Calculated properties

When tetragonal FrHF$_2$ in #140 is calculated with r²SCAN, the electron effective mass in the ab plane is 0.39 m_0 and the electron effective mass along [001] is 0.54 m_0.
We ran GGA-PBEsol on La4Ag3Au in P4/mmm (at 2 GPa) and found that its mean atomic volume is 25.4 Å³/atom.
We ran r²SCAN on orthorhombic BaZn$_2$O$_3$ in #71 and found that its u$_{rms}$(O) along a at 298 K is 0.090 angstrom, its b-axis RMS displacement of O at 298 K is 0.090 angstrom and its O c-axis RMS displacement at 298 K is 0.086 angstrom.
When the neutral point defect V$_{\mathrm{Pb}}$ in cubic Li$_2$CdPb in #225 (Pb-rich limit) is calculated with r²SCAN, the defect formation energy (no ionic relaxation) is 1.10 eV.
When orthorhombic Ta$_2$Ni$_3$Ir$_3$ in #47 is calculated with r²SCAN, the E$_f$ is -0.53 eV/atom.
When an a-Al$_{0.6}$La$_{0.4}$O$_{0.91}$N$_{0.39}$/GaN stack is calculated with r2SCAN with hybrid band edges (remark: a learned potential made the glass), the hole injection barrier is -0.461 eV.
We ran PBEsol+DMFT on cubic Fe$_2$MnNi in #225 and found that its largest lasting magnetic moment of any d shell in the paramagnetic regime is 2.765 μB and its max. instantaneous d moment is 3.194 μB.
When orthorhombic Au$_2$Sn in #62 is calculated with r²SCAN, the intensity reflection coefficient at 450 nm is 75 %, the intensity reflection coefficient at 550 nm is 78 %, the intensity reflection coefficient at 633 nm is 78 % and the intensity reflection coefficient at 650 nm is 78 %.
We ran r²SCAN on hexagonal SrCaGa$_2$Si$_2$ in #194 and found that its strontium electric field gradient (V$_{zz}$) is 1.09 ×10²¹ V/m², its asymmetry parameter η of the Sr EFG tensor is 0.00, its unsigned quadrupole coupling constant (QCC) of Sr is 8.04 MHz, its highest-frequency Sr NQR line is 1.34 MHz, its calcium electric field gradient (V$_{zz}$) is 1.24 ×10²¹ V/m² and its asymmetry parameter η of the Ca EFG tensor is 0.00.
When cubic PbS(100) with a cubic YNiBi(100) overlayer is calculated with r2SCAN+rVV10, the work of separation is 1.12 J/m^2 and the shortest interatomic distance across the interface is 2.28 angstrom.
We ran r²SCAN on hexagonal Ba$_3$YbRuIrO$_9$ in #186 and found that its average Bader charge of Ba is 1.61 e, its average Bader charge of Yb is 2.08 e, its average Bader charge of Ru is 1.97 e, its average Bader charge of Ir is 1.76 e and its average Bader charge of O is -1.18 e.
We ran DD-RSH-CAM on the point defect Al$_{\mathrm{Zn}}$ in tetragonal silver zinc tin sulfide in #121 and found that its trap level E$_t$ − E$_v$ (+/0) is 1.75 eV and its trap depth E$_c$ − E$_t$ (+/0) is 0.02 eV.
We ran r²SCAN on the (B$_{\mathrm{Si}}$ + Ga$_{\mathrm{Si}}$) complex in c-silicon and found that its binding energy for B$_{\mathrm{Si}}$′ + Ga$_{\mathrm{Si}}$′ ⇌ (B$_{\mathrm{Si}}$-Ga$_{\mathrm{Si}}$)′′ (energy cost of separating the pair) is -0.42 eV.
We ran r2SCAN+SOC on tetragonal RuIn$_3$ in #136 (remark: The undoped crystal's own electrons and holes change the coefficient by 10 μV/K or more up to 10¹⁹ per cm³ at 600 K and up to 10²⁰ at 900 K, and the second set's often at heavier doping and lower temperature too. Those values hang on the gap, and on giving electrons and holes the same relaxation time. HSE06 gives these bands a gap of 0.56 eV) and found that its undoped electrical conductivity over relaxation time at 300 K is 0.0020 ×10¹⁸ per Ω m s, its undoped electrical conductivity over relaxation time at 600 K is 0.27 ×10¹⁸ per Ω m s and its undoped electrical conductivity over relaxation time at 900 K is 1.6 ×10¹⁸ per Ω m s.
We ran at 0 K, r2SCAN on rhombohedral ordered Cd$_{0.8}$Zn$_{0.2}$S in #160 and found that its max. clamped EO coefficient r$_{ij}$ is 3.67 pm/V, its max. n³r^S/ε (ε parallel to the field) is 5.40 pm/V and its clamped n³r along the optimal direction is 48.1 pm/V.
We ran r²SCAN on monoclinic SrGa$_4$O$_7$ in #15 and found that its frequency ω of the strongest infrared-active mode is 647 cm-1, its integrated intensity of the strongest infrared absorption band is 1045 km/mol, its total integrated IR intensity is 6573 km/mol and its maximum polar-mode LO frequency ω$_{LO}$ is 854 cm-1.